Computed values

* Pb2InTaO6 in P4/mmm: MACE-MPA-0 (machine-learned potential) cell volume (10 atoms) 143.1 Å³, volume per atom 14.31 Å³